DFT results

| Compound | Space group | Theory | ħω_p [eV] | v$_{F}$,rms [×10⁶ m/s] | Logarithmic moment ω$_{ln}$ of the Eliashberg function [meV] | Allen–Dynes root-mean-square phonon frequency ω$_{2}$ [meV] | λ⟨ω²⟩ [meV²] | Phonon energy at 50% of the integrated e-ph coupling strength λ [meV] |
|---|---|---|---|---|---|---|---|---|
| NbPd$_{4}$ | I4/m, tetragonal | r2SCAN | 3.8 | 0.37 | 16 | 17 | 86 | 16 |